First-principles data

Q: What does HSE give for C_Al–Hf_Al in corundum (Al2O3) (remark: C_Al–Hf_Al(-4) can rearrange into a lower defect; C_Al–Hf_Al(-4) has rearranged away from the named sites; the host may rearrange around C_Al–Hf_Al(-4); C_Al–Hf_Al(-4) may not be converged; shallow levels aren't counted)?
A: The lowest stable charge is -4 e.